Calculated properties

1. wurtzite-derived Mg2SbN3: G0W0 from r2SCAN (with r2SCAN's spin-orbit coupling added) theoretical direct bandgap Eg,dir (G0W0 with SOC) 3.09 eV, theoretical Eg,dir − Eg (G0W0+SOC) 0.00 eV
2. Mo2TcSe3I [P-1]: G0W0 from r2SCAN (with r2SCAN's spin-orbit coupling added) theoretical direct bandgap Eg,dir (G0W0 with SOC) 1.47 eV, theoretical Eg,dir − Eg (G0W0+SOC) 0.16 eV